Computed values

We ran r²SCAN on CuInGa (F-43m) and found that its interband ε2 (0.5 eV) is 34, its interband ε2 (0.75 eV) is 36, its interband ε2 (1 eV) is 24, its interband ε2 (1.25 eV) is 14, its interband ε2 (1.5 eV) is 12 and its interband ε2 (2 eV) is 43.
We ran rSCAN on RuPt (Pm-3m) and found that its density of states within about 0.2 eV of the Fermi level is 1.306 states/eV per atom and its mean Fermi velocity is 4.352 10⁵ m/s.
When Cr2(PO4)3 (R-3) is calculated with HSE06, the sizes of the largest moments within atomic spheres (Cr) is 1.69 μB.
We ran r2SCAN+rVV10 on monoclinic BaLa<sub>5</sub>S<sub>6</sub> (barium lanthanum sulfide) (No. 12) and found that its states at the Fermi level per eV per atom of its element (Ba 5d) is 0.44, its states at the Fermi level per eV per atom of its element (La 5d) is 0.76, its states at the Fermi level per eV per atom of its element (La 4f) is 0.17 and its states at the Fermi level per eV per atom of its element (S 3p) is 0.055.
We ran r2SCAN+D4 on orthorhombic LaAsTe (No. 62) and found that its density is 6.62 g/cm³ and its energy above competing phases is -52 meV/atom.
When orthorhombic Ga<sub>6</sub>AsP<sub>5</sub> (No. 21) (-1.6% uniaxial strain along [010]) is calculated with PET-OMat-S (machine-learned potential), the energy relative to the unstrained cell is 1.494 meV/atom and the uniaxial stress, positive in tension is -1.355 GPa.
When trigonal Hf<sub>2</sub>N<sub>2</sub>Se (No. 164) is calculated with TASK, the computed band gap is 1.39 eV.
When monoclinic Sc<sub>8</sub>MgC<sub>5</sub> (scandium magnesium carbide) (No. 12) is calculated with r²SCAN, the colour CIELAB (L*) is 69, the colour CIELAB (a*) is 0.00, the colour CIELAB (b*) is 2 and the colour CIELAB (C*) is 2.
When orthorhombic Zn<sub>2</sub>FrHP<sub>2</sub>O<sub>8</sub> (No. 64) is calculated with r²SCAN, the formation energy is -2.14 eV per atom.
When hexagonal Sc<sub>3</sub>Zr<sub>3</sub>MnAs<sub>2</sub> (scandium zirconium manganese arsenide) (No. 189) is calculated with r²SCAN, the electrons per atom (filled shells, As 4s) is 1.6, the band centre from the Fermi level (filled shells, As 4s) is -11.44 eV, the electrons per atom (filled shells, As 4p) is 4.0 and the band centre from the Fermi level (filled shells, As 4p) is -3.54 eV.
We ran r²SCAN on orthorhombic intermetallic ScCoAl<sub>3</sub> (No. 62) (remark: metallic, and in good metals electrons carry most of the heat) and found that its bulk over shear modulus is 1.85, its longitudinal sound speed is 6.94 km/s, its transverse sound speed is 3.89 km/s, its mean sound speed is 4.33 km/s, its Debye temperature is 510 K and its minimum lattice thermal conductivity is 1.3 W/(m K).
When monoclinic VTi<sub>3</sub>C<sub>2</sub>Si<sub>2</sub> (No. 6) is calculated with PBEsol (remark: doubtful: the average over energy may be far from the value at the Fermi level itself, and can even change the other way), the density of states within about 0.2 eV of the Fermi level is 0.539 states/eV per atom.
We ran PBEsol on Ga5P4As (Imm2) and found that its static dielectric constant is 13.2.
When Ba2ZnSi (P21/m) is calculated with r²SCAN, the volume is 34.2 Å³ per atom.
We ran HSE06 on CeVCl6 (C2/m) and found that its computed band gap is 2.34 eV.
When CoO2 (C2/m) is calculated with HSE06, the computed least direct gap is 2.82 eV.
We ran LDA+U on ZnHg3S2Se2 (C2) (remark: doubtful: it includes the strain energy of another functional's geometry) and found that its energy of mixing from Hg2SSe and Zn2SSe in the I-42d structure is 7.616 meV/atom.